First-principles data

We ran DFT-r2SCAN on orthorhombic Ca3MnN3 (Cmcm) and found that its vibrational free energy F_vib at T = 50 K is 60 meV atom⁻¹, its vibrational free energy F_vib at T = 100 K is 59 meV atom⁻¹, its vibrational free energy F_vib at T = 200 K is 49 meV atom⁻¹, its vibrational free energy F_vib at T = 298 K is 32 meV atom⁻¹, its vibrational free energy F_vib at T = 600 K is -58 meV atom⁻¹ and its vibrational free energy F_vib at T = 1000 K is -235 meV atom⁻¹.
We ran DFT (LDA) on orthorhombic W2Al3Ge (Amm2) (remark: doubtful: it includes the strain energy of another functional's geometry) and found that its enthalpy of mixing ΔH_mix from the I4/mmm end members WGe2 and WAl2 is -29.13 meV atom⁻¹.
We ran DFT-r2SCAN on RhPt6Ga (Fmmm) (remark: metallic, and in good metals electrons carry most of the heat) and found that its B/G is 3.92, its longitudinal sound velocity vL is 4.26 km/s, its speed of sound (transverse waves) is 1.86 km/s, its average elastic wave velocity vm is 2.10 km/s, its Debye temperature θD is 254 K and its κph,min is 0.73 W/mK.
We ran DFT-r2SCAN on orthorhombic Sr2Ni2In (Cmmm) and found that its mean Bader charge on strontium atoms is 1.26 e, its mean Bader charge on nickel atoms is -0.82 e and its mean Bader charge on indium atoms is -0.87 e.
We ran r2SCAN+rVV10 on a random solid solution of PbxCd1−xSe (x = 0.743) (Fm-3m) and found that its alloy mixing energy E_mix is 14.3 meV atom⁻¹, its regular-solution interaction parameter is 0.149 eV per shared site, its mass density is 7.97 g/cm3 and its V/V_Vegard − 1 is 0.3 %.
When monoclinic CsRbSiSeS2 (C2/m) is calculated with r2SCAN+rVV10, the V/N is 31.8 Å^3/atom.
We ran DFT-HSE06 on KTlI2 (R3m) and found that its calculated bandgap is 3.61 eV.
We ran r2SCAN+rVV10 on orthorhombic Sr3P4 (Fdd2) (at a temperature of 600 K) and found that its frequency ω at which the normalized cumulative κL reaches 50% is 44 cm^-1 and its frequency ω at which the normalized cumulative κL reaches 90% is 94 cm^-1.
When TiTa2Si2 (P4/mbm) is calculated with DFT-r2SCAN, the bare conduction-electron plasma energy Ep is 2.63 eV, the lowest unscreened intraband plasma energy over electric-field directions is 2.45 eV, the lowest plasmon energy is 20.48 eV, the plasmonic quality factor −ε1/ε2 at 633 nm is 0.02, the percentage of solar radiation absorbed by an opaque slab is 43 % and the daylight transmittance of a 10 nm film is 23 %.
When SrSi2 (P4332) is calculated with DFT-r2SCAN, the interband ε2 at 3 eV is 23 and the interband ε2 at 5 eV is 9.0.
We ran PET-MAD-S 1.6 (machine-learned potential) on trigonal ordered YAgSi0.5Ge0.5 (P-3m1) ((2,2) superlattice) and found that its G_VRH is 46.45 GPa, its Hill Young's modulus EH is 117.5 GPa, its Poisson's ratio (Voigt–Reuss–Hill average) is 0.265, its polycrystalline longitudinal sound velocity is 4.723 km/s, its shear sound speed (polycrystalline) is 2.670 km/s and its Debye temperature from elastic constants is 320.5 K.
We ran DFT-r2SCAN on the (001) orthorhombic VNiSi surface (Pnma) (outermost layer V, subsurface Si) and found that its direction-averaged surface stress (tensile positive) is 2.1 N/m.
When tetragonal La2Ta2O5Se2 (I4/mmm) is calculated with DFT-r2SCAN, the bare conduction-electron plasma energy Ep is 2.68 eV, the lowest unscreened intraband plasma energy over electric-field directions is 0.76 eV, the lowest plasmon energy is 1.44 eV, the photon-energy span of the clear window above the plasmon is 0.00 eV, the percentage of solar radiation absorbed by an opaque slab is 69 % and the daylight transmittance of a 10 nm film is 85 %.
We ran DFT-r2SCAN on tetragonal Ti2Pd3Au (P4mm) and found that its shear modulus of elasticity is 56.6 GPa, its E is 154 GPa, its Poisson's ratio σ is 0.36, its mass density is 10.9 g/cm3, its bulk modulus (K) is 179 GPa and its universal anisotropy index A^U is 2.4.
When tetragonal Y5ZrCu4 (P4/mmm) is calculated with DFT-r2SCAN, the density of electronic states at εF is 0.64 per eV per atom.
When tetragonal Y2AgAu3Al4 (P-4m2) is calculated with DFT-r2SCAN, the superconducting Tc (mu* = 0.10) is 0.54 K and the superconducting Tc (mu* = 0.16) is 0.00 K.
When rhombohedral InGeSb2 (R-3m) is calculated with BEEF-vdW (remark: without LO-TO splitting), the highest Γ-point phonon frequency is 112 cm^-1.
We ran r2SCAN+rVV10 on orthorhombic ZrP2S7 (Fddd) and found that its rms displacement of Zr along the a axis at 298 K is 0.107 angstrom, its u_rms(Zr) along b at 298 K is 0.099 angstrom, its 298 K rms displacement ⟨u_c²⟩^(1/2) of zirconium atoms is 0.088 angstrom, its rms displacement of P along the a axis at 298 K is 0.120 angstrom, its u_rms(P) along b at 298 K is 0.106 angstrom and its 298 K rms displacement ⟨u_c²⟩^(1/2) of phosphorus atoms is 0.088 angstrom.
When rhombohedral Na3Sc3TeS8 (R-3m) is calculated with r2SCAN+SOC, the SOC-induced valence-band spin splitting is 0.00 meV, the spin-splitting parameter α of the valence band is 0.00 eV Å, the conduction-band spin splitting is 0.00 meV and the spin-splitting coefficient α for conduction electrons is 0.00 eV Å.
We ran r2SCAN with HSE06 band edges on Mg on Sc's site in ScGeSbO6 (P42nm) (remark: further charges may be stable) and found that its number of unpaired electrons in the 0 charge state is 1 and its number of unpaired electrons in the -1 charge state is 0.00.
We ran r2SCAN+rVV10 on tetragonal EuIr2Si2 (I4/mmm) (remark: in its own antiferromagnetic order) and found that its net magnetic moment μ is 0.00 Bohr magnetons per atom.
When trigonal Ba3SrNb2O9 (P-3m1) (applied [0001]–[11-20] shear of +6.75%) is calculated with DFT-HSE06, the calculated Eg^dir is 4.348 eV.
We ran DFT-HSE06 on a random solid solution of ZnxCd1−xTe (x = 0.5) (P63mc) and found that its calculated fundamental gap including spin–orbit effects is 1.62 eV and its calculated band gap bowing parameter is 0.35 eV.
We ran DFT-r2SCAN on tetragonal Zn2In3Sn (P-4m2) and found that its net magnetic moment μ is 0.00 Bohr magnetons per atom.